Computed values

At the AM05 level, LiTaO3 (lithium tantalum oxide) in Cmcm, #63 shows a unit-cell volume (20 atoms) of 284.7 Å³ and a volume per atom of 14.24 Å³.
At the PBEsol level, rhombohedral double perovskite Ba2BiTaO6 shows a unit cell volume (hexagonal axes) of 470.2 Å³ and a number of atoms in the cell of 30.
According to PBE, ScTlTe2 (scandium thallium telluride) in I4/mcm, #140 has a unit-cell volume of 558.9 Å³ and a number of formula units Z of 4.
At the r2SCANh level, Cu3BS3 in Cmc21 shows a cell volume V of 406.3 Å³, a number of atoms in the cell of 28 and a volume per atom of 14.51 Å³.
According to LDA, the Au-Cu compound AuCu5 in P-62m, #189 has a cell volume of 72.54 Å³ and a number of atoms in the cell of 6.
According to PBE, CsLaP2O7 in P4/mmm, #123 has a unit cell volume of 140.7 Å³ and a number of atoms in the cell of 11.
According to r2SCAN+rVV10, CrOBr2 in Immm, #71 has a cell volume of 161.0 Å³ and a number of formula units Z of 2.
At the r2SCAN level, YLuO3 (yttrium lutetium oxide) in P3m1, #156 shows a unit cell volume (5 atoms) of 65.82 Å³.
At the PET-MAD-S 1.6 (machine-learned potential) level, HfZr2N3 (hafnium zirconium nitride) in I4/mmm, #139 shows a cell volume V (12 atoms) of 143.9 Å³.
At the PBEsol level, FeCr2S4 (iron chromium sulfide) in C2/m, #12 shows a unit cell volume (14 atoms) of 180.5 Å³ and a volume per atom of 12.90 Å³.
According to HSE06, ZnGa4SnSi3O15 in P21/m has a unit cell volume of 569.3 Å³, a number of formula units Z of 2 and a volume per atom of 11.86 Å³.
At the r2SCAN level, Ag3TiF7 (silver titanium fluoride) in Cm, #8 shows a volume of the conventional unit cell (22 atoms) of 297.5 Å³.